DFT results

| compound | space group | theory | result |
|---|---|---|---|
| CoCu4Al5 intermetallic | C2/m | DFT-HSE06 | unit cell volume 271.1 Å³; number of formula units Z 2 |
| In3Al5PAs7 | R3m | DFT-PBEsol | unit cell volume (hexagonal axes) 1175 Å³; number of formula units Z 3; volume per atom 24.48 Å³ |
| MgZrTe2I2 | P-3m1 | r2SCAN+D4 | unit cell volume 200.8 Å³; number of formula units Z 1; volume per atom 33.46 Å³ |
| ZrTi2S5Se | Cm | r2SCAN+rVV10 | unit cell volume 380.3 Å³; number of formula units Z 2 |
| Mg5S2Se2Te | R3m | PET-OMat-S+D3(BJ) (machine-learned potential) | unit cell volume (hexagonal axes) 768.7 Å³; number of formula units Z 3 |
| tetragonal scheelite LuNbO4 | - | DFT-HSE06 | unit cell volume 287.7 Å³; number of atoms in the cell 24 |
| C4H11BBrF4N | P21/m | r2SCAN+rVV10 | unit cell volume 394.7 Å³; number of formula units Z 2 |
| potassium hafnium selenide K2HfSe3 | C2/c | DFT-PBE | unit cell volume (Z = 4) 794.6 Å³; volume per atom 33.11 Å³ |
| Sn2GeS3 | P-3m1 | DFT-PBE | unit cell volume 139.7 Å³; number of atoms in the cell 6 |
| scandium indium gallium oxide ScIn2GaO6 | R3 | MACE-MPA-0+D3(BJ) (machine-learned potential) | unit cell volume (hexagonal axes, 30 atoms) 355.8 Å³; volume per atom 11.86 Å³ |
| V2SeS | Pmmn | DFT-PBEsol | unit cell volume 113.3 Å³; number of formula units Z 2; volume per atom 14.16 Å³ |
| cesium gallium rhenium oxide CsGaRe2O6 | P4/mmm | DFT-PBEsol | unit cell volume 132.1 Å³; number of formula units Z 1 |
| ordered TiSe0.5Te1.5 | P21/m | optB88-vdW | unit cell volume (12 atoms) 330.2 Å³ |
| europium nickel antimonide EuNi2Sb2 | I4/mmm | DFT-PBE | unit cell volume 209.2 Å³; number of atoms in the cell 10 |
| nickel beryllium silicide Ni2BeSi | Fm-3m | DFT-r2SCAN | unit cell volume (16 atoms) 156.6 Å³ |
| SrAl2O(BO3)2 | R-3c | DFT-r2SCAN | unit cell volume (hexagonal axes) 1004 Å³; number of atoms in the cell 72 |
| ordered Sn0.125Si0.375Ge0.5 | Amm2 | DFT-PBE | unit cell volume 382.2 Å³; number of atoms in the cell 16 |
| Mg4Zn2S4TeSe | Cm | DFT-PBEsol | unit cell volume (Z = 2) 562.4 Å³ |
| rock-salt InAs | Fm-3m | GFN1-xTB (tight binding) | unit cell volume 156.0 Å³; number of formula units Z 4 |
| TiSn2 | Fddd | DFT-r2SCAN | unit cell volume (48 atoms) 1076 Å³; volume per atom 22.42 Å³ |
| calcium scandium iron sulfide CaSc2FeS6 | R-3 | DFT-PBEsol | unit cell volume (hexagonal axes, 30 atoms) 595.0 Å³; volume per atom 19.83 Å³ |
| potassium rhodium boride KRh6B4 | P6/mmm | DFT-r2SCAN | unit cell volume (Z = 1) 154.8 Å³ |
| calcium iridium oxide CaIr2O5 | P2/m | DFT-r2SCAN | unit cell volume 365.4 Å³; number of formula units Z 4 |
| Ga2Si3O7 | Cmc21 | r2SCAN+rVV10 | unit cell volume 656.6 Å³; number of atoms in the cell 48 |